Computed values

According to r2SCAN+rVV10, La-Hf-O glass (cation ratio La:Hf = 60:40) (remark: a learned potential made the glass) has an ion-clamped dielectric constant of 4.24 and a static dielectric constant of 24.5. At the r2SCAN+rVV10 level, Si<sub>31.3</sub>Ba<sub>10.4</sub>O<sub>28.5</sub>N<sub>29.7</sub> glass (remark: a learned potential made the glass) shows an ion-clamped dielectric constant of 3.26 and a static dielectric constant of 9.45. According to r2SCAN+rVV10, germanium-tellurium-selenium glass (24 at.% Ge, 11 at.% Te and 65 at.% Se) (remark: a learned potential made the glass) has an ion-clamped dielectric constant of 7.18 and a static dielectric constant of 12.4. According to r2SCAN+rVV10, amorphous Zr42Al23Hf18Si17 oxide (remark: a learned potential made the glass) has an ion-clamped dielectric constant of 3.85 and a static dielectric constant of 15.0. At the r2SCAN+rVV10 level, Si<sub>22.5</sub>Al<sub>11.7</sub>Zr<sub>4.7</sub>O<sub>39.8</sub>N<sub>21.4</sub> glass (remark: a learned potential made the glass) shows an ion-clamped dielectric constant of 3.35 and a static dielectric constant of 8.80. At the r2SCAN+rVV10 level, silicon-selenium glass (49 at.% Si and 51 at.% Se) (remark: a learned potential made the glass) shows an ion-clamped dielectric constant of 6.51 and a static dielectric constant of 8.26. At the r2SCAN+rVV10 level, Hf-Si-Sr-O glass (cation ratio Hf:Si:Sr = 52:32:16) (remark: a learned potential made the glass) shows an ion-clamped dielectric constant of 3.30 and a static dielectric constant of 11.4. At the r2SCAN+rVV10 level, B<sub>21.2</sub>Y<sub>13.5</sub>Al<sub>7.6</sub>O<sub>46.2</sub>N<sub>11.5</sub> glass (remark: a learned potential made the glass) shows an ion-clamped dielectric constant of 3.27 and a static dielectric constant of 10.3.